Task: estimate the r²SCAN result for Zn₄PS₂Cl in I4/mmm, tetragonal.
Answer: formation energy per atom -0.5 eV per atom

Task: estimate the MACE-MPA-0 (machine-learned potential) result for the Nb-Ag compound NbAg₂ in Immm, orthorhombic.
Answer: formation energy per atom 0.3 eV per atom

Q: What does r2SCAN+rVV10 give for YSbBr₆ in C2, monoclinic?
A: The formation energy per atom is -1.4 eV per atom.

Q: What does vdW-DF3-opt1 give for zirconium platinum antimonide (Zr₃Pt₄Sb₄) in I-42m, tetragonal (remark: doubtful: it includes the strain energy of another functional's geometry)?
A: The formation energy per atom is -0.9 eV per atom.

Q: What does r2SCAN+rVV10 give for NbO2Br in Pnma?
A: The formation energy per atom is -2.4 eV per atom.

Q: What does r²SCAN give for zirconium molybdenum silicide (Zr₉Mo₄Si) in P6₃/mmc, hexagonal?
A: The formation energy per atom is -0.2 eV per atom.

Task: estimate the SCAN result for scandium ruthenium sulfide (Sc₆RuS₂) in P-62m, hexagonal (remark: doubtful: it includes the strain energy of another functional's geometry).
Answer: formation energy per atom -1.0 eV per atom

Q: What does r2SCAN+rVV10 give for titanium vanadium nitride (Ti₇VN₈) in Fm-3m, cubic?
A: The formation energy per atom is -1.9 eV per atom.

Task: estimate the r²SCAN result for potassium sodium hydride (KNa₅H₆) in C2/m, monoclinic.
Answer: formation energy per atom -0.3 eV per atom

Task: estimate the r²SCAN result for CaSeO₄ in I4₁/amd, tetragonal.
Answer: formation energy per atom -1.8 eV per atom
As measured, CaSeO4 (phase not stated) has a formation enthalpy of -1112.1 kJ/mol (powder, 298 K, solution calorimetry).

Q: What does LDA give for barium cobalt copper nitride (Ba₂CoCuN₂) in Pmmm, orthorhombic (remark: doubtful: it includes the strain energy of another functional's geometry)?
A: The formation energy per atom is -0.6 eV per atom.

Task: estimate the r²SCAN result for Pd₂Te₃Se in P6₃mc, hexagonal.
Answer: formation energy per atom -0.3 eV per atom

Task: estimate the rVV10 result for C₈H₁₈N₂O₄ in C2/m, monoclinic.
Answer: formation energy per atom -0.5 eV per atom

Q: What does r²SCAN give for Cs₃GeTe₃ in C2/c, monoclinic?
A: The formation energy per atom is -1.0 eV per atom.

Task: estimate the r²SCAN result for CsSb₂S₄ in P-1, triclinic.
Answer: formation energy per atom -0.6 eV per atom

Q: What does vdW-DF give for HfFe2Ge in Fm-3m?
A: The formation energy per atom is -0.2 eV per atom.

Task: estimate the r²SCAN result for the Ca-La-Zn compound CaLa₂Zn in P4/mmm, tetragonal.
Answer: formation energy per atom -0.1 eV per atom

Task: estimate the vdW-DF2 result for Ti₂Cr₂C₃N in R-3m, rhombohedral.
Answer: formation energy per atom -0.6 eV per atom

Q: What does r²SCAN give for TaO(AsO4) in P21/c?
A: The formation energy per atom is -2.2 eV per atom.

Q: What does r2SCAN+rVV10 give for Ti4CO2 in Pnma?
A: The formation energy per atom is -2.0 eV per atom.

Q: What does r²SCAN give for CsMgZn3Bi3 in Pmm2?
A: The formation energy per atom is -0.2 eV per atom.

Q: What does r²SCAN give for YB₂C₂ in P4/mbm, tetragonal?
A: The formation energy per atom is -0.5 eV per atom.

Q: What does r²SCAN give for the Sr-Zn-Sn compound Sr₂Zn₂Sn in C2/m, monoclinic?
A: The formation energy per atom is -0.4 eV per atom.

Task: estimate the PBEsol result for silver chromium nickel telluride (AgCr₄NiTe₈) in F-43m, cubic.
Answer: formation energy per atom -0.1 eV per atom